* Cd3 S4 Se4 Zn5 (P3m1, no. 156): r2SCAN average electron effective mass 0.15 mₑ
* Rh2 Sc3 Si3 (Cmcm, no. 63): r2SCAN 400–700 nm absorption cross section per volume of a sphere in water in the small-particle limit 15 μm²/μm³, 700–1350 nm absorption cross section per volume of a sphere in water in the small-particle limit 5.3 μm²/μm³
* Ca1 Mn2 O4 (P1̄, no. 2): r2SCAN+SOC anisotropy constant K 1.90 MJ/m³, magnetic anisotropy ΔE 0.52 meV per magnetic atom
* C1 Co1 Mg1 Y2 (P4/mmm, no. 123): r2SCAN electronic density of states at the Fermi level N(EF) 0.55 per eV per atom
* Cl1 F4 Li1 Np1 (C2/m, no. 12): r2SCAN+U main component Vzz of the EFG tensor at Li 0.104 ×10²¹ V/m², Li-site field-gradient asymmetry parameter 0.66, Li NQCC (absolute value) 0.100 MHz, highest NQR transition frequency for Li 0.054 MHz, main component Vzz of the EFG tensor at Cl 4.88 ×10²¹ V/m², Cl-site field-gradient asymmetry parameter 0.56
* cubic ZrN(100) on tetragonal MgF₂(100): r2SCAN+rVV10 (remark: this method failed a lab check: work of separation) separation work 0.60 J/m2
* Cu1 Pb1 Y1 (P6₃mc, no. 186): r2SCAN Fermi-level DOS including spin-orbit effects 0.12 per eV per atom
* Cu3Au-type CrPt₃, +1.5% biaxial strain in the (001) plane: HSE06 electronic DOS in a window of about ±0.2 eV centered on the Fermi energy 0.797 states/eV per atom, spin polarization around the Fermi energy 33.09 %, maximum local spin moment 3.482 μ_B, E(ε) − E(0) -1.237 meV atom⁻¹, mean in-plane normal stress in the tension-positive convention 2.284 GPa; vs experiment: unstrained CrPt3 (Pm-3m): ordered moment = 2.22 μB (for Cr, 300 K, ordered alloy)